Simulation summary

With r2SCAN+rVV10, we obtain for MgCaGeO<sub>4</sub> [Pnma] a conventional cell volume (28 atoms) of 354.5 Å³.
Calculations on intermetallic MgCu<sub>5</sub> [R32] with MS2 yield a conventional cell volume (hexagonal axes) of 220.7 Å³ and a number of atoms in the cell of 18.